DFT results

r2SCAN+rVV10 predicts that rhombohedral Rb2YGaCl6 (space group #148) has a nearest-neighbour Y–Cl distance of 2.63 Å, a nearest-neighbour Ga–Cl distance of 2.91 Å and a nearest-neighbour Rb–Cl distance of 3.27 Å.
r2SCAN+rVV10 shifted to the HSE06 gap predicts that C19H13Br2N3O2 (space group C2/c) has a refractive index at 589 nm at 47° to the c axis of 1.56, a 589 nm refractive index along an indicatrix axis inclined at 29° to a of 2.04 and a n (E ∥ b, λ = 589 nm) of 2.13.
r2SCAN+rVV10 predicts that Rb2ScInBr6 (space group R-3) has a distance to the convex hull of 36 meV atom⁻¹, a cohesive energy of the solid of 3.47 eV per atom and a density ρ of 3.82 g/cm^3.
r²SCAN gives monoclinic Zn2Si2As3P (space group #5) (remark: signs depend on the cell's orientation) an ionic Pockels coefficient r61 of 0.27 pm/V, an ionic Pockels coefficient r12 of 0.29 pm/V, an ionic Pockels coefficient r43 of -0.27 pm/V, an ionic Pockels coefficient r32 of -0.30 pm/V, an ionic Pockels coefficient r41 of -0.15 pm/V and an ionic Pockels coefficient r63 of -0.16 pm/V.
r2SCAN+rVV10 shifted to the HSE06 gap gives monoclinic K3PmBi2Se6 (space group #12) (remark: 4f levels left out) a calculated offset of the absorption onset above the band gap of 0.39 eV, a photon energy at which the direct absorption coefficient reaches 10 μm⁻¹ of 3.04 eV, a 589 nm absorption coefficient due to k-conserving transitions of 0.00 per μm and a theoretical maximum power conversion efficiency of a 0.5 μm thick solar cell from direct absorption of 4.7 %.
r2SCAN+rVV10 gives tetragonal MnGeOSe (space group #129) a frequency-pressure slope of the highest phonon mode of 3.0 cm-1/GPa, a mode Grüneisen parameter γ(ω_max) of 0.17, a minimum Grüneisen coefficient of vibrational modes with wavenumbers of at least 50 cm-1 of -1.5 and a bulk modulus B of 46 GPa.
r2SCAN+rVV10 gives trigonal KCaAsCl6 (space group #149) a ΔEf of -1.80 eV per atom.
HSE predicts that tetragonal CaAg2P4O12 (space group #125) has a calculated minimum direct energy gap of 4.62 eV and a calculated electronic band gap Eg with SOC included of 4.55 eV.
r²SCAN gives orthorhombic Ti4CP2 (space group #55) an electron occupation of the 3d subshell per titanium atom of 2.9, a normalized first moment of the occupied Ti 3d projected density of states about EF of -2.40 eV, an electron occupation of the 2p subshell per carbon atom of 3.4, a normalized first moment of the occupied C 2p projected density of states about EF of -3.61 eV, an electron occupation of the 3p subshell per phosphorus atom of 3.9 and a normalized first moment of the occupied P 3p projected density of states about EF of -3.98 eV.
r2SCAN+rVV10 predicts that triclinic C9H13Cl2N3O (space group #2) has an electron occupation of the 2p subshell per carbon atom of 2.7, a C 2p-band center vs. VBM (occupied states) of -5.32 eV, an electron occupation of the 1s subshell per hydrogen atom of 0.5, a H 1s-band center vs. VBM (occupied states) of -6.83 eV, an electron occupation of the 2p subshell per oxygen atom of 5.0 and an O 2p-band center vs. VBM (occupied states) of -4.89 eV.
r2SCAN+rVV10 gives cubic La3GaO (space group #221) an imaginary part of the interband dielectric function at 3 eV of 6.6 and an imaginary part of the interband dielectric function at 5 eV of 7.5.
DD-r2SCANH gives the V_{B}[0] defect in hexagonal Mg2ZnBN3 (space group #194) (supercell of 42 atoms) (remark: doubtful) a calculated largest gap near EF of 1.968 eV.
r²SCAN gives Ca2Nb3Ge4 (space group P21/c) a N(EF) of 0.56 per eV per atom.
PET-OMat-S (machine-learned potential) gives CaMgIn (space group I4/mmm) a Hill shear modulus of 17.11 GPa, a modulus of elasticity (Hill average) of 43.49 GPa, a C11 of 41.73 GPa, a C12 of 26.84 GPa, a C13 of 23.14 GPa and a C33 of 55.89 GPa.
r2SCAN + spin-orbit coupling predicts that electrons in La2BiN (space group P4/nmm) (remark: The undoped crystal's own electrons and holes change the coefficient by 10 μV/K or more up to 10²⁰ per cm³ at 300 K, up to 10²⁰ at 600 K and up to 10²⁰ at 900 K, and the second set's often at heavier doping and lower temperature too. Those values, of which some even have their sign reversed, hang on the overlap, and on giving electrons and holes the same relaxation time. r2SCAN can close a real gap) has a thermoelectric power (TEP) at room temperature with doping of 1e+18 per cubic centimetre of -14 uV/K, a thermoelectric power (TEP) at room temperature with doping of 1e+19 per cubic centimetre of -15 uV/K, a thermoelectric power (TEP) at room temperature with doping of 1e+20 per cubic centimetre of -26 uV/K and a thermoelectric power (TEP) at room temperature with doping of 1e+21 per cubic centimetre of -24 uV/K.
r²SCAN gives orthorhombic SrRuO3 (space group #62) (shear strain of +1.5% between the [100] and [010] directions) a nearest-neighbor distance averaged over all atoms of 2.085 Å, a shortest O nearest-neighbour distance of 1.981 Å and a longest O bond length in the first coordination shell of 1.991 Å.
r²SCAN predicts that cubic Cd3BeO4 (space group #218) has a magnetic moment of 0.00 Bohr magnetons per atom.
r2SCAN+U predicts that trigonal Sr3Mn2ZrO9 (space group #164) (remark: has imaginary modes; without LO-TO splitting) has a highest optical phonon frequency at Γ of 840 cm-1.
r²SCAN gives CaPd2GeSi (space group I4mm) (remark: metallic, and in good metals electrons carry most of the heat) a carrier thermal conductivity at room temperature according to the Wiedemann–Franz law of 35 W m⁻¹ K⁻¹, a K/μ of 2.66, a longitudinal elastic wave velocity (vl) of 4.93 km s⁻¹, a transverse wave speed cT of 2.47 km s⁻¹, a mean sound velocity vm of 2.77 km s⁻¹, a ΘD of 315 K and a κ_min of 0.80 W m⁻¹ K⁻¹.
r²SCAN gives rhombohedral PmPd6H (space group #148) a V/N of 14.9 Å^3/atom.
r²SCAN predicts that V2FeGe (space group Ama2) has a resistivity–mean free path product along the worst axis of 36.7 ×10⁻¹⁶ Ω m².
PET-OMat-S+D3(BJ) (machine-learned potential) predicts that MgHgZn2Te4 (space group I-42m) (remark: without LO-TO splitting) has a highest optical phonon frequency at Γ of 278 cm-1.
r2SCAN+rVV10 predicts that tetragonal NbAs(001)/orthorhombic Si2CN4(100) has a minimum distance across the interface d_min of 2.09 Å.
r2SCAN+rVV10 predicts that trigonal BaMgCdBi2 (space group #156) has an electric field gradient Vzz at Ba of -1.15 ×10²¹ V/m², an EFG asymmetry parameter η at the Ba site of 0.00, a size of the Ba NMR quadrupolar coupling CQ of 6.55 MHz, a position of the highest-frequency peak in the barium NQR spectrum of 3.27 MHz, an electric field gradient Vzz at Mg of -0.13 ×10²¹ V/m² and an EFG asymmetry parameter η at the Mg site of 0.00.